We ran r²SCAN on FePd5 (P-62m) and found that its ħω_p (intraband, unscreened) is 4.99 eV, its minimum principal-axis bare plasma energy ħω_p,min is 4.81 eV, its energy of the lowest-lying plasmon is 8.00 eV, its LSPR quality factor −ε′/ε″ (λ = 633 nm) is 0.46, its absorptance averaged over the solar spectrum in the opaque limit is 31 % and its visible light transmission (VLT) through a 10 nm film is 19 %.

When monoclinic GaZnSr₂ (No. 11) is calculated with r²SCAN, the ħω_p (intraband, unscreened) is 2.90 eV, the minimum principal-axis bare plasma energy ħω_p,min is 2.13 eV, the energy of the lowest-lying plasmon is 10.19 eV, the LSPR quality factor −ε′/ε″ (λ = 633 nm) is 0.39, the absorptance averaged over the solar spectrum in the opaque limit is 43 % and the visible light transmission (VLT) through a 10 nm film is 43 %.

When tetragonal Zn₄PtNi₂ (No. 139) is calculated with r²SCAN, the ħω_p (intraband, unscreened) is 4.69 eV, the minimum principal-axis bare plasma energy ħω_p,min is 3.90 eV, the energy of the lowest-lying plasmon is 12.73 eV, the LSPR quality factor −ε′/ε″ (λ = 633 nm) is 0.89, the absorptance averaged over the solar spectrum in the opaque limit is 35 % and the visible light transmission (VLT) through a 10 nm film is 35 %.

When DyNi4Cd (F-43m) is calculated with r²SCAN, the ħω_p (intraband, unscreened) is 3.42 eV, the energy of the lowest-lying plasmon is 8.99 eV, the LSPR quality factor −ε′/ε″ (λ = 633 nm) is 0.61, the absorptance averaged over the solar spectrum in the opaque limit is 38 %, the visible light transmission (VLT) through a 10 nm film is 29 % and the mean ε2 over 800–2500 nm (interband only, no Drude term) is 51.

We ran r²SCAN on tetragonal VSiAs (No. 129) and found that its ħω_p (intraband, unscreened) is 1.96 eV, its minimum principal-axis bare plasma energy ħω_p,min is 1.82 eV, its energy of the lowest-lying plasmon is 20.72 eV, its absorptance averaged over the solar spectrum in the opaque limit is 49 %, its visible light transmission (VLT) through a 10 nm film is 16 % and its hyperbolic bandwidth is 0.00 eV.

We ran r²SCAN on tetragonal Pd₁₅Mg₄Sb (No. 123) and found that its ħω_p (intraband, unscreened) is 3.95 eV, its minimum principal-axis bare plasma energy ħω_p,min is 3.67 eV, its LSPR quality factor −ε′/ε″ (λ = 633 nm) is 0.29, its absorptance averaged over the solar spectrum in the opaque limit is 34 %, its visible light transmission (VLT) through a 10 nm film is 22 % and its hyperbolic bandwidth is 0.00 eV.

When tetragonal Sn₈RhSr₂ (No. 123) is calculated with r²SCAN, the ħω_p (intraband, unscreened) is 3.44 eV, the minimum principal-axis bare plasma energy ħω_p,min is 2.65 eV, the energy of the lowest-lying plasmon is 13.23 eV, the LSPR quality factor −ε′/ε″ (λ = 633 nm) is 0.74, the absorptance averaged over the solar spectrum in the opaque limit is 27 % and the visible light transmission (VLT) through a 10 nm film is 18 %.

We ran r²SCAN on orthorhombic AuRhSr₂ (No. 38) and found that its ħω_p (intraband, unscreened) is 1.70 eV, its minimum principal-axis bare plasma energy ħω_p,min is 1.39 eV, its energy of the lowest-lying plasmon is 5.78 eV, its absorptance averaged over the solar spectrum in the opaque limit is 49 %, its visible light transmission (VLT) through a 10 nm film is 33 % and its hyperbolic bandwidth is 0.00 eV.

When SrLaZn10 (Pmmm) is calculated with r²SCAN, the ħω_p (intraband, unscreened) is 4.71 eV, the minimum principal-axis bare plasma energy ħω_p,min is 3.94 eV, the energy of the lowest-lying plasmon is 11.64 eV, the LSPR quality factor −ε′/ε″ (λ = 633 nm) is 0.12, the absorptance averaged over the solar spectrum in the opaque limit is 35 % and the visible light transmission (VLT) through a 10 nm film is 15 %.

We ran r²SCAN on hexagonal AlGa₂Zn₃ (No. 194) and found that its ħω_p (intraband, unscreened) is 9.86 eV, its minimum principal-axis bare plasma energy ħω_p,min is 9.53 eV, its energy of the lowest-lying plasmon is 13.72 eV, its LSPR quality factor −ε′/ε″ (λ = 633 nm) is 4.6, its absorptance averaged over the solar spectrum in the opaque limit is 7 % and its visible light transmission (VLT) through a 10 nm film is 11 %.

When tetragonal GaZn₂PdBa (No. 123) is calculated with r²SCAN, the ħω_p (intraband, unscreened) is 3.79 eV, the minimum principal-axis bare plasma energy ħω_p,min is 3.45 eV, the energy of the lowest-lying plasmon is 10.89 eV, the absorptance averaged over the solar spectrum in the opaque limit is 47 %, the visible light transmission (VLT) through a 10 nm film is 20 % and the hyperbolic bandwidth is 0.00 eV.

When monoclinic Ir₂La₂Ca₃ (No. 12) is calculated with r²SCAN, the ħω_p (intraband, unscreened) is 2.31 eV, the minimum principal-axis bare plasma energy ħω_p,min is 2.01 eV, the energy of the lowest-lying plasmon is 9.75 eV, the absorptance averaged over the solar spectrum in the opaque limit is 48 %, the visible light transmission (VLT) through a 10 nm film is 35 % and the hyperbolic bandwidth is 0.00 eV.